DFT results

TDDFT on the F centre (PBE0, in an embedded cluster) gives Rb2MgCl4 [I4/mmm] a TDDFT mean energy of the F-centre absorption band of 2.67 eV, a TD-DFT energy of the lowest component of the F-centre absorption band of 2.481 eV and a splitting of the F-center band components at the TD-DFT level of 0.29 eV.